Calculated properties

When Cs₂SCl₆ (space group Fm-3m, No. 225) is calculated with r2SCAN+rVV10, the density ρ is 3.27 g/cm3, the energy relative to the most stable decomposition products is -81 meV/atom and the cohesive energy per atom is 2.70 eV per atom.
When BaCuRuF₇ (space group Cc, No. 9) is calculated with DFT (r2SCAN), the magnetic moment is 0.20 Bohr magnetons per atom.